Computed values

formula & symmetry & method & remark & result \\
\hline
Fe6NiAu & I4/mmm & r2SCAN meta-GGA & - & maximum atomic magnetic moment μ_max 3.04 Bohr magnetons; magnetization 2.09 T; modulus of the electron spin polarization P(EF) 61 %; FM stabilisation energy against the most favourable competing order 142 meV per magnetic atom \\
Cs2TlCrF6 & No. 225 & r2SCAN meta-GGA & the magnetic order is undecided & maximum atomic magnetic moment μ_max 2.41 Bohr magnetons; magnetization 0.00 T; FM stabilisation energy against the most favourable competing order 0.0 meV per magnetic atom \\
SmTbMn2O6 & No. 26 & r2SCAN+U+rVV10 & 4f moments left out & maximum atomic magnetic moment μ_max 3.34 Bohr magnetons; magnetization 0.81 T; FM stabilisation energy against the most favourable competing order 4 meV per magnetic atom \\
LaPdO3 & No. 167 & r2SCAN meta-GGA & the magnetic order is undecided & maximum atomic magnetic moment μ_max 0.17 Bohr magnetons; magnetization 0.05 T; modulus of the electron spin polarization P(EF) 16 %; FM stabilisation energy against the most favourable competing order 4 meV per magnetic atom \\